Calculated properties

With rigid-ion Morse (force field), we obtain for β-dialuminium titanium pentaoxide (under uniaxial strain of -2.4% in the [010] direction) a mean atomic volume of 10.1 A^3/atom.

With DFT (PBEsol), we obtain for SrTaIr2Al in I-4m2, #119 a mean atomic volume of 19.7 A^3/atom.

With r²SCAN+rVV10, we obtain for Cs3Sm3PuS8 in R-3m, #166 a mean atomic volume of 31.5 A^3/atom.

With DFT (r2SCAN), we obtain for Cs2O8IBr in I-4m2, #119 a mean atomic volume of 21.2 A^3/atom.

Calculations on Ta8Al7 in P42/mnm, #136 with DFT (r2SCAN) yield a mean atomic volume of 16.9 A^3/atom.

With MS1, we obtain for CeRuAsO in P4/nmm a mean atomic volume of 16.8 A^3/atom.

With r²SCAN+SOC, we obtain for CVMo in P2/m, #10 a mean atomic volume of 11.6 A^3/atom.

Calculations on RhCuO3 in C2/m, #12 with DFT (r2SCAN) yield a mean atomic volume of 10.9 A^3/atom.